DFT results

PBEsol+DMFT at 600 K with a fixed double counting, paramagnetic run on TiV [Pm3̄m], double counting: fixed, bands: pbesol, kelvin: 600 finished: paramagnetic DMFT band gap = 0.0 eV, DFT+DMFT mass enhancement factor = 2.05, DMFT electronic specific heat coefficient per formula unit = 26.1 mJ/(mol K²), maximum single-axis long-lived local moment of the paramagnetic phase from DMFT = 1.42 μ_B, maximum root-mean-square z component of the instantaneous local moment in DMFT = 2.34 μ_B; vs experiment: V0.5Ti0.5 (alloy, bcc, Im-3m): Sommerfeld coefficient = 10.8 mJ/(mol K²) (normal state)
r2SCAN meta-GGA run on Cu₃Au₈Ga₂ [P2/m] finished: energy above the ground-state hull = 61 meV per atom, cohesive energy per atom = 3.48 eV per atom, Fermi-level density of states = 0.36 per eV per atom, γ_bare = 10.9 mJ/(mol K²), ρ_calc = 14.09 g/cc, DFT+SOC formation energy = -0.050 eV per atom
r2SCAN meta-GGA run on TaMnFeIr [F4̄3m] finished: energy above the ground-state hull = 23 meV per atom, cohesive energy per atom = 6.10 eV per atom, Fermi-level density of states = 0.30 per eV per atom, γ_bare = 2.80 mJ/(mol K²), ρ_calc = 14.11 g/cc, DFT+SOC formation energy = -0.362 eV per atom
r2SCAN meta-GGA run on Sc₈As₄PS₃ [R3̄m] finished: energy above the ground-state hull = 7 meV per atom, cohesive energy per atom = 5.33 eV per atom, Fermi-level density of states = 0.33 per eV per atom, γ_bare = 12.6 mJ/(mol K²), ρ_calc = 4.24 g/cc